Calculated properties

La$_2$HfSe$_5$(011) surface (#62), La-terminated, with Se beneath, from the bulk band edges by DFT-HSE06 => CBM depth below vacuum 3.12 eV
BaAuZn (#71) by DFT-r2SCAN => lightness (L*) 82, CIELAB a* 0.00, yellowness (b*) 5, chroma C* 5
Cu$_2$Te$_3$(111) surface (#12) by r2SCAN+rVV10 => WF 4.83 eV
α-TiPd by revTPSS => formation energy from the elements -0.54 eV/atom
Na$_3$Ti$_2$VO$_6$ (#2) by r2SCAN+U => formation energy from the elements -2.62 eV/atom
RbKEu2Bi2 (P4mm) by r2SCAN+rVV10 shifted to the HSE06 gap => theoretical offset of the absorption onset above the band gap 0.10 eV, direct optical absorption onset E$_{onset}$ at 10 μm⁻¹ 1.57 eV, coefficient of direct absorption for 589 nm light 6.7 per μm, photovoltaic efficiency limit of a 0.5 μm film from direct optical transitions 29.8 %
MgAl$_2$TiO$_6$ (#146) by DFT-r2SCAN => electronic dielectric constant 3.88, ε$_{ion}$ 10.3, optical index n 1.97, refractive index anisotropy (Δn) 0.071, optical reflectivity at photon energies below E$_g$ 0.106, electronic polarisability 10.8 Å³ per formula unit
Ag$_2$In$_2$SiSe$_6$ (#9) by r2SCAN+rVV10 => magnetic moment per atom 0.00 μB/atom
beta-copper pyrophosphate (#12) by DFT-r2SCAN (remark: has imaginary modes) => frequency of the most unstable phonon mode -56 cm-1, maximum phonon wavenumber 1223 cm-1, frequency of the uppermost LO branch as q → 0 1223 cm-1
vacancy-ordered double perovskite cesium hafnium bromide (#225), started as I4/m by r2SCAN+D3(BJ) => theoretical band gap E$_g$ 3.64 eV
Ti$_3$MoIr (#107) by DFT-r2SCAN => theoretical band gap E$_g$ 0.00 eV
Hf$_2$ZrNi$_4$Bi$_2$Sb$_2$ (#121), free carriers (electrons) by HSE06 + spin-orbit coupling => S at carrier concentration 1e+18 cm⁻³ and T = 300 K -496 μV K⁻¹, S at carrier concentration 1e+19 cm⁻³ and T = 300 K -306 μV K⁻¹, S at carrier concentration 1e+20 cm⁻³ and T = 300 K -148 μV K⁻¹, S at carrier concentration 1e+21 cm⁻³ and T = 300 K -47 μV K⁻¹
BiIrO4 (C2/c) by DFT-r2SCAN (remark: without LO-TO splitting) => highest optical phonon frequency at Γ 730 cm-1
Rb2Ca2NpO6 (C2/m) by r2SCAN+U => formation energy from the elements -2.85 eV/atom
AuSbS$_2$ (#2) by r2SCAN+rVV10 shifted to the HSE06 gap => refractive index at 589 nm in a direction 43° from the a axis 2.97, real part of the refractive index at 589 nm with the electric field 40° off the b axis 3.29, refractive index n for 589 nm light polarised at 33° to the c axis 3.86
SrMoF$_6$ (#12), +1.5% biaxial strain in the (100) plane by DFT-HSE06 => largest on-site spin moment 1.254 Bohr magnetons